{"formula": "PtAgKF6", "sg": "P312", "case": "+1% (0001) biaxial strain", "xc": "DFT (PBEsol)", "optical transition energy (median) [eV]": 6.917, "strain energy [meV per atom]": 0.586, "mean in-plane stress (negative in compression) [GPa]": 0.607}
{"formula": "Ga2SeSTe", "sg": "Cc", "case": "+4.5% shear strain between [010] and [001]", "xc": "DFT-LDA", "optical transition energy (median) [eV]": 4.599}
{"formula": "TaAlPb2O6", "sg": "P4/mmm", "case": "using the Pb2FeTaO6 cell parameters", "xc": "DFT (PBEsol)", "optical transition energy (median) [eV]": 5.756}
{"formula": "MgZnTiO4", "sg": "Cm", "xc": "DFT (PBEsol)", "optical transition energy (median) [eV]": 6.252}
{"formula": "orthorhombic Cu2BaSe2", "case": "+3% biaxial (001) strain at constant perpendicular cell length", "xc": "r2SCAN meta-GGA", "optical transition energy (median) [eV]": 4.160, "strain energy [meV per atom]": 15.40, "mean in-plane stress (negative in compression) [GPa]": 3.628}
{"formula": "BiSr5PO2", "sg": "Cm", "case": "using the Ba5BiPO2 cell parameters", "xc": "DFT (PBEsol)", "optical transition energy (median) [eV]": 2.809}
{"formula": "HCl3", "sg": "P21/m", "xc": "DFT-LDA", "optical transition energy (median) [eV]": 8.153}
{"formula": "silicon(IV) bromide", "sg": "C2/c", "xc": "rev-vdW-DF2", "optical transition energy (median) [eV]": 8.218}